Calculated properties

crystal, space group, functional, result
Dy2Fe12P7, Pm, r²SCAN, elastic stiffness C11 207 GPa; elastic stiffness C12 107 GPa; elastic stiffness C13 59.0 GPa; elastic stiffness C22 206 GPa; elastic stiffness C23 82.3 GPa; elastic stiffness C33 220 GPa
C40H26Br2, C2, r²SCAN+rVV10, elastic stiffness C11 23.7 GPa; elastic stiffness C12 7.4 GPa; elastic stiffness C13 7.2 GPa; elastic stiffness C22 12.6 GPa; elastic stiffness C23 7.9 GPa; elastic stiffness C33 18.7 GPa
C6H12O, Pc, r²SCAN+rVV10, elastic stiffness C11 25.8 GPa; elastic stiffness C12 8.5 GPa; elastic stiffness C13 6.1 GPa; elastic stiffness C22 18.1 GPa; elastic stiffness C23 6.8 GPa; elastic stiffness C33 17.9 GPa
ScCoIrGa, F-43m, r²SCAN, elastic stiffness C11 219 GPa; elastic stiffness C12 126 GPa; elastic stiffness C44 94.9 GPa
Ca4AlSn3, I4/mcm, r²SCAN, elastic stiffness C11 72.7 GPa; elastic stiffness C12 35.5 GPa; elastic stiffness C13 21.7 GPa; elastic stiffness C33 73.7 GPa; elastic stiffness C44 18.5 GPa; elastic stiffness C66 39.5 GPa
Ba3Mn2HfO9, P6_3/mmc, r²SCAN+U, elastic stiffness C11 267 GPa; elastic stiffness C12 83.2 GPa; elastic stiffness C13 79.5 GPa; elastic stiffness C33 301 GPa; elastic stiffness C44 78.9 GPa
Sc3Zn3Al, Imm2, r²SCAN, elastic stiffness C11 110 GPa; elastic stiffness C12 52.5 GPa; elastic stiffness C13 49.5 GPa; elastic stiffness C22 172 GPa; elastic stiffness C23 44.6 GPa; elastic stiffness C33 166 GPa
trilead tetraoxide (Pb3O4), Pbam, r²SCAN, elastic stiffness C44 20.6 GPa; elastic stiffness C55 11.6 GPa; elastic stiffness C66 23.4 GPa
Zr6RuGa2, P-62m, r²SCAN, elastic stiffness C11 183 GPa; elastic stiffness C12 80.5 GPa; elastic stiffness C13 83.5 GPa; elastic stiffness C33 169 GPa; elastic stiffness C44 58.0 GPa
Ca9In4, I4/m, r²SCAN, elastic stiffness C11 37.5 GPa; elastic stiffness C12 25.5 GPa; elastic stiffness C13 18.2 GPa; elastic stiffness C33 58.6 GPa; elastic stiffness C44 21.7 GPa
Ba4Ti11O26, P1, r²SCAN, elastic stiffness C11 259 GPa; elastic stiffness C12 104 GPa; elastic stiffness C13 92.6 GPa; elastic stiffness C22 149 GPa; elastic stiffness C23 77.8 GPa; elastic stiffness C33 253 GPa
C6H3N2SBr, P-1, r²SCAN+rVV10, elastic stiffness C44 8.0 GPa; elastic stiffness C55 4.8 GPa; elastic stiffness C66 6.4 GPa; elastic stiffness C14 -1.0 GPa; elastic stiffness C15 1.1 GPa; elastic stiffness C16 -1.3 GPa
TiTa8W2, C2/m, r²SCAN, elastic stiffness C46 -2.0 GPa
Al8SiO14, Pmc2_1, r²SCAN, elastic stiffness C44 65.6 GPa; elastic stiffness C55 70.1 GPa; elastic stiffness C66 91.6 GPa
ThNiAl, P-62m, r²SCAN, elastic stiffness C11 159 GPa; elastic stiffness C12 55.7 GPa; elastic stiffness C13 97.5 GPa; elastic stiffness C33 182 GPa; elastic stiffness C44 62.0 GPa
InIr2O6, P2_1/m, r²SCAN, elastic stiffness C11 215 GPa; elastic stiffness C12 154 GPa; elastic stiffness C13 143 GPa; elastic stiffness C22 331 GPa; elastic stiffness C23 179 GPa; elastic stiffness C33 331 GPa
C2H6O, Pc, r²SCAN+rVV10, elastic stiffness C44 3.9 GPa; elastic stiffness C55 7.3 GPa; elastic stiffness C66 7.0 GPa; elastic stiffness C15 -3.0 GPa; elastic stiffness C25 -1.0 GPa; elastic stiffness C35 -5.2 GPa
CaCrAl11, C2/m, r²SCAN, elastic stiffness C44 58.9 GPa; elastic stiffness C55 46.3 GPa; elastic stiffness C66 47.1 GPa; elastic stiffness C15 -0.1 GPa; elastic stiffness C25 -2.6 GPa; elastic stiffness C35 1.7 GPa
C3H16Cd2N2O14S3, P-1, r²SCAN+rVV10, elastic stiffness C44 14.3 GPa; elastic stiffness C55 12.9 GPa; elastic stiffness C66 23.2 GPa; elastic stiffness C14 4.1 GPa; elastic stiffness C15 -0.1 GPa; elastic stiffness C16 9.3 GPa
Rh4IrIn5, P4/mmm, r²SCAN, elastic stiffness C11 267 GPa; elastic stiffness C12 109 GPa; elastic stiffness C13 157 GPa; elastic stiffness C33 215 GPa; elastic stiffness C44 90.2 GPa; elastic stiffness C66 81.0 GPa
12R-K2LiAlF6, -, r²SCAN, elastic stiffness C11 96.2 GPa; elastic stiffness C12 31.8 GPa; elastic stiffness C13 25.0 GPa; elastic stiffness C33 114 GPa; elastic stiffness C44 26.2 GPa; elastic stiffness C14 0.3 GPa
TaTe5, Cmcm, r²SCAN+rVV10, elastic stiffness C11 77.1 GPa; elastic stiffness C13 18.7 GPa; elastic stiffness C22 28.0 GPa; elastic stiffness C23 4.8 GPa; elastic stiffness C33 80.6 GPa
dimanganese trisulfate (Mn2(SO4)3), R-3, r²SCAN+U, elastic stiffness C15 2.4 GPa
Sc2AgAl2, P4/mbm, r²SCAN, elastic stiffness C11 131 GPa; elastic stiffness C12 68.8 GPa; elastic stiffness C13 59.6 GPa; elastic stiffness C33 120 GPa; elastic stiffness C44 71.2 GPa; elastic stiffness C66 56.3 GPa
Sr2MgSnO5, Cmc2_1, r²SCAN, elastic stiffness C11 216 GPa; elastic stiffness C12 41.7 GPa; elastic stiffness C13 26.9 GPa; elastic stiffness C22 171 GPa; elastic stiffness C23 61.7 GPa; elastic stiffness C33 66.8 GPa
aluminate sodalite Sr4Al6O12S, -, r²SCAN, elastic stiffness C11 123 GPa; elastic stiffness C12 72.3 GPa; elastic stiffness C44 38.9 GPa
KZr(HPO4)(PO4), P2/c, r²SCAN, elastic stiffness C11 101 GPa; elastic stiffness C12 22.3 GPa; elastic stiffness C13 28.1 GPa; elastic stiffness C22 116 GPa; elastic stiffness C23 31.4 GPa; elastic stiffness C33 68.8 GPa
SrLaO2(O2), Cm, r²SCAN, elastic stiffness C44 21.1 GPa; elastic stiffness C55 35.9 GPa; elastic stiffness C66 22.6 GPa; elastic stiffness C15 -0.4 GPa; elastic stiffness C25 8.8 GPa; elastic stiffness C35 16.1 GPa
Zr2Fe2Zn, Immm, r²SCAN, elastic stiffness C11 174 GPa; elastic stiffness C12 97.3 GPa; elastic stiffness C13 102 GPa; elastic stiffness C22 171 GPa; elastic stiffness C23 68.9 GPa; elastic stiffness C33 178 GPa
mangangordonite (MnAl2(PO4)2(OH)2·8H2O), -, r²SCAN+U, elastic stiffness C45 -0.5 GPa; elastic stiffness C46 1.2 GPa; elastic stiffness C56 0.6 GPa
SrMo2(PO4)3, P-1, r²SCAN+U, elastic stiffness C45 -0.2 GPa; elastic stiffness C46 3.4 GPa; elastic stiffness C56 8.4 GPa
YNbRu2, P4/mmm, r²SCAN, elastic stiffness C11 310 GPa; elastic stiffness C12 98.5 GPa; elastic stiffness C13 113 GPa; elastic stiffness C33 244 GPa; elastic stiffness C44 59.7 GPa; elastic stiffness C66 56.8 GPa